DFT results

r2SCAN run on O₀.₆Al₀.₄ glass, Tl incorporated on the Al site, average over sites, Fermi level at the valence band maximum, relative to hcp Tl and fcc Al metals (remark: the same calculation in HSE06 failed its lab check; a learned potential made the glass) finished: formation energy (charge +1) = 6.89 eV, formation energy (charge 0) = 6.91 eV, formation energy (charge -1) = 9.25 eV, formation energy (charge -2) = 10.93 eV
r2SCAN run on tetragonal Cd₂S₄Si (I-42m), +2% [100] uniaxial strain finished: energy relative to the unstrained cell = 0.927 meV/atom, uniaxial stress, positive in tension = 0.604 GPa
r2SCAN run on Rh2CdIn (Fm-3m) finished: electrons per atom (filled shells, Rh 4d) = 8.6, band centre from the Fermi level (filled shells, Rh 4d) = -1.87 eV, electrons per atom (filled shells, Cd 4d) = 9.9, band centre from the Fermi level (filled shells, Cd 4d) = -8.72 eV, electrons per atom (filled shells, In 5s) = 1.2, band centre from the Fermi level (filled shells, In 5s) = -6.23 eV
r2SCAN run on tetragonal GaIn₂Ti₉ (P4/mmm) finished: states at the Fermi level = 0.62 per eV per atom
r2SCAN run on monoclinic K₄Mo₅O₁₅(SeO₃)₂·2H₂O (C2) finished: energy above hull = 2 meV/atom, cohesive energy = 4.74 eV/atom, density = 3.51 g/cm³
r2SCAN run on MoTeO6 (R-3), at 600 K finished: cubic forces at classical thermal displacements percent of harmonic = 19, four phonon percent of heat carrying phonons scattering = 9, tunnelling percent of conductivity = 7
r2SCAN+rVV10 run on trigonal CdCl₆CsIn (P312) finished: theoretical least direct gap = 4.30 eV
HSE06+D3 run on trigonal Bi₂Pb₂SeTe₄ (P-3m1) finished: theoretical band gap = 0.71 eV
r2SCAN+rVV10 run on trigonal AgSb₂ (P-3m1) finished: colour CIELAB (L*) = 90, colour CIELAB (a*) = -1, colour CIELAB (b*) = -2, colour CIELAB (C*) = 2
G0W0 with the Bethe-Salpeter equation (from r2SCAN) run on 2H-silver aluminium oxide finished: energy of the lowest direct exciton by G0W0 and the Bethe-Salpeter equation = 3.67 eV, theoretical binding energy of the exciton that the optical gap counts = 0.42 eV
r2SCAN run on Mg2Ni3In2 (R-3m) finished: mean Bader charge (Mg) = 1.56 e, mean Bader charge (Ni) = -1.09 e, mean Bader charge (In) = 0.07 e
r2SCAN+U+rVV10 run on monoclinic FeO₈S₂ (C2/m) finished: magnetisation = 0.53 T, spin polarisation at Fermi level = -100 %
r2SCAN+rVV10 run on I-42d SiO2(100) on Pnma ScAlO3(100) finished: work of separation = 2.25 J/m², shortest distance across = 1.60 Å, interface dipole = -0.07 eV
r2SCAN run on tetragonal CoGa₂Mn (P4/mmm) finished: bulk modulus = 129 GPa
r2SCAN run on rhombohedral tritungsten carbide (W₃C) (R-3c), (0001) slab finished: surface energy = 3.15 J/m²
r2SCAN run on cubic Ge₁₂Pt₄Sr (Im-3) finished: permittivity at 633 nm (ε1) = -0.91, permittivity at 633 nm (ε2) = 12
vdW-DF-cx run on triclinic strontium lithium aluminum nitride (LiSrAl₃N₄) (P-1) finished: formation energy = -1.31 eV per atom
r2SCAN+rVV10 run on PrMg(110) [Pm-3m] deposited on Cu₃Al(001) [Pmmn] finished: work of separation = 2.53 J/m², shortest distance across = 2.59 Å, contact potential = -1.39 eV
r2SCAN run on CeMgPN (R-3m) finished: electron mass (in the ab plane) = 24 m_e, electron mass (along c) = 7.5 m_e
r2SCAN+rVV10 run on C6H8O3 (P21/c) finished: mean Bader charge (C) = 0.43 e, mean Bader charge (H) = 0.14 e, mean Bader charge (O) = -1.24 e
r2SCAN run on Sc2O2S (P63/mmc) finished: electron density of states mass = 1.3 m_e, effective density of conduction states at 300 K = 3.8e+19 per cm³, distance to the next conduction band = 0.23 eV, hole mass = 1.0 m_e, hole density of states mass = 2.4 m_e, effective density of valence states at 300 K = 9.2e+19 per cm³
HSE06 run on triclinic C₁₀H₂₂I₂N₁₀NiS₂ (P-1) finished: theoretical least direct gap = 4.96 eV, theoretical band gap with spin-orbit coupling = 4.92 eV
Boltzmann equation in the hybrid HSE06 run on orthorhombic Ca₂O₅Tl₂ (Cmcm), temperature: 300 finished: mean width of the phonons, as a share of their frequency, in HSE06 at 300 K = 9.3 %
r2SCAN run on Li2AgBi3Se6 (C2/m) finished: electron effective mass = 0.21 electron masses